Simulation summary

compound & space group & functional & remark & result \\
\hline
RhSeCl & P3m1 & r2SCAN+rVV10 shifted to the HSE06 gap & - & calculated onset energy in excess of the band gap E$_{g}$ 0.26 eV; absorption threshold for vertical transitions at α = 10 μm⁻¹ 2.64 eV; direct contribution to the absorption coefficient at 589 nm 0.00 per μm; limiting efficiency of a 0.5-micrometre-thick solar cell based on the direct absorption spectrum 10.8 % \\
Ca$_{5}$Sn$_{2}$As$_{6}$ & Pbam & r2SCAN+rVV10 shifted to the HSE06 gap & - & calculated onset energy in excess of the band gap E$_{g}$ 0.21 eV; absorption threshold for vertical transitions at α = 10 μm⁻¹ 1.83 eV; direct contribution to the absorption coefficient at 589 nm 22 per μm; limiting efficiency of a 0.5-micrometre-thick solar cell based on the direct absorption spectrum 22.5 % \\
La$_{2}$CrTaN$_{5}$ & P2$_{1}$ & r2SCAN shifted to the HSE06 gap & - & calculated onset energy in excess of the band gap E$_{g}$ 0.25 eV; absorption threshold for vertical transitions at α = 10 μm⁻¹ 1.84 eV; direct contribution to the absorption coefficient at 589 nm 13 per μm; limiting efficiency of a 0.5-micrometre-thick solar cell based on the direct absorption spectrum 27.7 % \\
BiSe$_{2}$ & C2/m & r2SCAN shifted to the HSE06 gap + SOC & - & calculated onset energy in excess of the band gap E$_{g}$ 0.13 eV; absorption threshold for vertical transitions at α = 10 μm⁻¹ 1.69 eV; direct contribution to the absorption coefficient at 589 nm 22 per μm; limiting efficiency of a 0.5-micrometre-thick solar cell based on the direct absorption spectrum 14.8 % \\
Cs$_{2}$SrCeSe$_{4}$ & P2/m & r2SCAN+rVV10 shifted to the HSE06 gap & - & calculated onset energy in excess of the band gap E$_{g}$ 0.48 eV; absorption threshold for vertical transitions at α = 10 μm⁻¹ 2.54 eV; direct contribution to the absorption coefficient at 589 nm 0.86 per μm; limiting efficiency of a 0.5-micrometre-thick solar cell based on the direct absorption spectrum 15.2 % \\
Ca5In2As6 & Pbam & r2SCAN+rVV10 shifted to the HSE06 gap & - & calculated onset energy in excess of the band gap E$_{g}$ 0.53 eV; absorption threshold for vertical transitions at α = 10 μm⁻¹ 2.11 eV; direct contribution to the absorption coefficient at 589 nm 10 per μm; limiting efficiency of a 0.5-micrometre-thick solar cell based on the direct absorption spectrum 20.1 % \\
Cu$_{3}$CdCl$_{8}$ & C2/m & r2SCAN+rVV10 shifted to the HSE06 gap & - & calculated onset energy in excess of the band gap E$_{g}$ 0.30 eV; absorption threshold for vertical transitions at α = 10 μm⁻¹ 3.02 eV; direct contribution to the absorption coefficient at 589 nm 0.00 per μm; limiting efficiency of a 0.5-micrometre-thick solar cell based on the direct absorption spectrum 9.3 % \\
Cd$_{2}$GeSiAs$_{4}$ & I-4 & r2SCAN+rVV10 shifted to the HSE06 gap & - & calculated onset energy in excess of the band gap E$_{g}$ 0.24 eV; absorption threshold for vertical transitions at α = 10 μm⁻¹ 2.13 eV; direct contribution to the absorption coefficient at 589 nm 9.2 per μm; limiting efficiency of a 0.5-micrometre-thick solar cell based on the direct absorption spectrum 26.5 % \\
KNiScS$_{3}$ & P2$_{1}$/m & r2SCAN shifted to the HSE06 gap & - & calculated onset energy in excess of the band gap E$_{g}$ 0.06 eV; absorption threshold for vertical transitions at α = 10 μm⁻¹ 1.45 eV; limiting efficiency of a 0.5-micrometre-thick solar cell based on the direct absorption spectrum 31.0 % \\
Sr2SnTe2S2 & P21/m & r2SCAN+rVV10 shifted to the HSE06 gap & - & calculated onset energy in excess of the band gap E$_{g}$ 0.70 eV; absorption threshold for vertical transitions at α = 10 μm⁻¹ 2.16 eV; direct contribution to the absorption coefficient at 589 nm 3.3 per μm; limiting efficiency of a 0.5-micrometre-thick solar cell based on the direct absorption spectrum 15.4 % \\
Ra$_{2}$Ca$_{2}$Bi$_{2}$S & I4/mmm & r2SCAN shifted to the HSE06 gap + SOC & - & calculated onset energy in excess of the band gap E$_{g}$ 0.11 eV; absorption threshold for vertical transitions at α = 10 μm⁻¹ 1.53 eV; direct contribution to the absorption coefficient at 589 nm 28 per μm; limiting efficiency of a 0.5-micrometre-thick solar cell based on the direct absorption spectrum 11.6 % \\
Ba$_{3}$CaTc$_{2}$N$_{6}$ & P-3m1 & r2SCAN shifted to the HSE06 gap & - & calculated onset energy in excess of the band gap E$_{g}$ 0.37 eV; absorption threshold for vertical transitions at α = 10 μm⁻¹ 2.99 eV; direct contribution to the absorption coefficient at 589 nm 0.51 per μm; limiting efficiency of a 0.5-micrometre-thick solar cell based on the direct absorption spectrum 14.9 % \\
C$_{13}$H$_{12}$N$_{4}$O$_{3}$S & P2$_{1}$/m & r2SCAN+rVV10 shifted to the HSE06 gap & - & calculated onset energy in excess of the band gap E$_{g}$ 0.12 eV; absorption threshold for vertical transitions at α = 10 μm⁻¹ 2.67 eV; direct contribution to the absorption coefficient at 589 nm 0.00 per μm; limiting efficiency of a 0.5-micrometre-thick solar cell based on the direct absorption spectrum 8.8 % \\
KCu2VSe4 & Ama2 & r2SCAN shifted to the HSE06 gap & - & calculated onset energy in excess of the band gap E$_{g}$ 0.12 eV; absorption threshold for vertical transitions at α = 10 μm⁻¹ 2.23 eV; direct contribution to the absorption coefficient at 589 nm 6.0 per μm; limiting efficiency of a 0.5-micrometre-thick solar cell based on the direct absorption spectrum 23.8 % \\
YNbRh$_{2}$Sb$_{2}$ & Pmn2$_{1}$ & r2SCAN shifted to the HSE06 gap & - & calculated onset energy in excess of the band gap E$_{g}$ 0.63 eV; absorption threshold for vertical transitions at α = 10 μm⁻¹ 2.03 eV; direct contribution to the absorption coefficient at 589 nm 16 per μm; limiting efficiency of a 0.5-micrometre-thick solar cell based on the direct absorption spectrum 16.4 % \\
C$_{22}$H$_{24}$N$_{2}$O$_{6}$ & P-1 & r2SCAN+rVV10 shifted to the HSE06 gap & - & calculated onset energy in excess of the band gap E$_{g}$ 0.38 eV; absorption threshold for vertical transitions at α = 10 μm⁻¹ 2.68 eV; direct contribution to the absorption coefficient at 589 nm 0.00 per μm; limiting efficiency of a 0.5-micrometre-thick solar cell based on the direct absorption spectrum 6.4 % \\
SiSe & Cmc2$_{1}$ & r2SCAN+rVV10 shifted to the HSE06 gap & - & calculated onset energy in excess of the band gap E$_{g}$ 0.14 eV; limiting efficiency of a 0.5-micrometre-thick solar cell based on the direct absorption spectrum 27.9 % \\
YMnInTe$_{3}$ & P2$_{1}$/m & r2SCAN+rVV10 shifted to the HSE06 gap & - & calculated onset energy in excess of the band gap E$_{g}$ 0.69 eV; absorption threshold for vertical transitions at α = 10 μm⁻¹ 2.27 eV; direct contribution to the absorption coefficient at 589 nm 4.6 per μm; limiting efficiency of a 0.5-micrometre-thick solar cell based on the direct absorption spectrum 15.3 % \\
Fr$_{2}$EuBr$_{4}$ & I4/mmm & r2SCAN+rVV10 shifted to the HSE06 gap & - & calculated onset energy in excess of the band gap E$_{g}$ 0.30 eV; absorption threshold for vertical transitions at α = 10 μm⁻¹ 3.84 eV; direct contribution to the absorption coefficient at 589 nm 0.00 per μm; limiting efficiency of a 0.5-micrometre-thick solar cell based on the direct absorption spectrum 4.3 % \\
ordered Ba$_{0.75}$Ca$_{0.25}$Se & P4/mmm & r2SCAN+rVV10 shifted to the HSE06 gap & - & calculated onset energy in excess of the band gap E$_{g}$ 0.24 eV; absorption threshold for vertical transitions at α = 10 μm⁻¹ 3.45 eV; direct contribution to the absorption coefficient at 589 nm 0.00 per μm; limiting efficiency of a 0.5-micrometre-thick solar cell based on the direct absorption spectrum 5.3 % \\
Pr2TeS2 & P-3m1 & r2SCAN+rVV10 shifted to the HSE06 gap & 4f levels left out & calculated onset energy in excess of the band gap E$_{g}$ 0.49 eV; absorption threshold for vertical transitions at α = 10 μm⁻¹ 3.24 eV; direct contribution to the absorption coefficient at 589 nm 0.00 per μm; limiting efficiency of a 0.5-micrometre-thick solar cell based on the direct absorption spectrum 5.1 % \\
orthorhombic ZnSnN$_{2}$ & Pna2$_{1}$ & r2SCAN shifted to the HSE06 gap & - & calculated onset energy in excess of the band gap E$_{g}$ 0.04 eV; absorption threshold for vertical transitions at α = 10 μm⁻¹ 2.43 eV; direct contribution to the absorption coefficient at 589 nm 8.4 per μm; limiting efficiency of a 0.5-micrometre-thick solar cell based on the direct absorption spectrum 32.3 % \\
Rb3KCu2Sb2 & Pm & r2SCAN+rVV10 shifted to the HSE06 gap & - & calculated onset energy in excess of the band gap E$_{g}$ 0.43 eV; absorption threshold for vertical transitions at α = 10 μm⁻¹ 2.60 eV; direct contribution to the absorption coefficient at 589 nm 0.63 per μm; limiting efficiency of a 0.5-micrometre-thick solar cell based on the direct absorption spectrum 17.4 % \\
LiCeYS4 & Imma & r2SCAN+rVV10 shifted to the HSE06 gap & - & calculated onset energy in excess of the band gap E$_{g}$ 0.17 eV; absorption threshold for vertical transitions at α = 10 μm⁻¹ 2.73 eV; direct contribution to the absorption coefficient at 589 nm 0.00 per μm; limiting efficiency of a 0.5-micrometre-thick solar cell based on the direct absorption spectrum 13.5 % \\
CsSmHgTe$_{3}$ & Cmcm & r2SCAN+rVV10 shifted to the HSE06 gap & 4f levels left out & calculated onset energy in excess of the band gap E$_{g}$ 0.18 eV; absorption threshold for vertical transitions at α = 10 μm⁻¹ 2.66 eV; direct contribution to the absorption coefficient at 589 nm 3.3 per μm; limiting efficiency of a 0.5-micrometre-thick solar cell based on the direct absorption spectrum 23.7 % \\
Ca2WMoO6 & C2/m & r2SCAN+U shifted to the HSE06 gap & - & calculated onset energy in excess of the band gap E$_{g}$ 1.24 eV; absorption threshold for vertical transitions at α = 10 μm⁻¹ 2.85 eV; direct contribution to the absorption coefficient at 589 nm 0.59 per μm; limiting efficiency of a 0.5-micrometre-thick solar cell based on the direct absorption spectrum 6.8 % \\
Cs3AcO3 & Imma & r2SCAN+rVV10 shifted to the HSE06 gap & - & calculated onset energy in excess of the band gap E$_{g}$ 1.19 eV; absorption threshold for vertical transitions at α = 10 μm⁻¹ 4.33 eV; direct contribution to the absorption coefficient at 589 nm 0.00 per μm; limiting efficiency of a 0.5-micrometre-thick solar cell based on the direct absorption spectrum 1.7 % \\
CsMgSbTe3 & Cmc21 & r2SCAN+rVV10 shifted to the HSE06 gap & - & calculated onset energy in excess of the band gap E$_{g}$ 0.19 eV; absorption threshold for vertical transitions at α = 10 μm⁻¹ 2.19 eV; direct contribution to the absorption coefficient at 589 nm 2.6 per μm; limiting efficiency of a 0.5-micrometre-thick solar cell based on the direct absorption spectrum 25.8 % \\
K$_{2}$Zn$_{3}$SnP$_{4}$ & Cm & r2SCAN shifted to the HSE06 gap & - & calculated onset energy in excess of the band gap E$_{g}$ 0.82 eV; absorption threshold for vertical transitions at α = 10 μm⁻¹ 2.71 eV; direct contribution to the absorption coefficient at 589 nm 4.5 per μm; limiting efficiency of a 0.5-micrometre-thick solar cell based on the direct absorption spectrum 18.6 % \\
SrPdCl$_{6}$ & R-3m & r2SCAN+rVV10 shifted to the HSE06 gap & - & calculated onset energy in excess of the band gap E$_{g}$ 0.39 eV; absorption threshold for vertical transitions at α = 10 μm⁻¹ 2.29 eV; direct contribution to the absorption coefficient at 589 nm 0.62 per μm; limiting efficiency of a 0.5-micrometre-thick solar cell based on the direct absorption spectrum 17.0 % \\
NaAlPo2 & I4/mcm & r2SCAN+rVV10 shifted to the HSE06 gap & - & calculated onset energy in excess of the band gap E$_{g}$ 0.51 eV; absorption threshold for vertical transitions at α = 10 μm⁻¹ 2.54 eV; direct contribution to the absorption coefficient at 589 nm 2.6 per μm; limiting efficiency of a 0.5-micrometre-thick solar cell based on the direct absorption spectrum 17.8 % \\
Rb$_{2}$Na$_{2}$ThTe$_{4}$ & C2/m & r2SCAN+rVV10 shifted to the HSE06 gap & - & calculated onset energy in excess of the band gap E$_{g}$ 0.24 eV; absorption threshold for vertical transitions at α = 10 μm⁻¹ 2.98 eV; direct contribution to the absorption coefficient at 589 nm 0.11 per μm; limiting efficiency of a 0.5-micrometre-thick solar cell based on the direct absorption spectrum 15.2 % \\